Computed values

tetragonal Nb4Mo3TaHf4 [I4mm] by PET-OMat-S (machine-learned potential) -> cell volume V 452.5 Å³, number of formula units Z 2, volume per atom 18.85 Å³
GaB2NAs2 [P3m1] by WC -> unit-cell volume 79.72 Å³, number of atoms in the cell 6
monoclinic Cu4PtRh3 [P2/m] by MACE-MPA-0 (machine-learned potential) -> conventional cell volume (8 atoms) 107.6 Å³
hexagonal Mo2WSe2S4 [P-6m2] by r2SCAN+rVV10 -> conventional cell volume 175.3 Å³, number of formula units Z 1
VS2Cl2 [C2/m] by GGA-PBE -> conventional cell volume (20 atoms) 499.6 Å³
Tl2TiF6 [R-3m] by r²SCAN -> cell volume V (hexagonal axes, Z = 9) 1379 Å³, volume per atom 17.02 Å³
CaB5As [P4mm] by r²SCAN -> unit-cell volume (7 atoms) 92.47 Å³
orthorhombic Ru2CuAgO6 [Immm] by r²SCAN -> unit cell volume 416.4 Å³, number of atoms in the cell 40, volume per atom 10.41 Å³